MgAl6P6Te (Cmc21); r²SCAN; cell volume: 1235 Å³; number of formula units Z: 4
tetragonal Nb5Ru (P4/mmm, tetragonal); PBEsol; cell volume (6 atoms): 100.3 Å³
tetragonal LaSnO2Cl (I4mm, tetragonal); r²SCAN; cell volume: 195.5 Å³; number of formula units Z: 2
Zn3CrN4 (Pmn21); r²SCAN; unit cell volume: 180.5 Å³; number of atoms in the cell: 16